Calculated properties

Within r2SCAN+rVV10, Cs5NbS4Br2 (Amm2, #38) is found to have a volume per atom of 41.2 Å³/atom.
LuScIn4S8 (C2/m, #12) was studied in HISS, where its volume per atom equals 23.6 Å³/atom.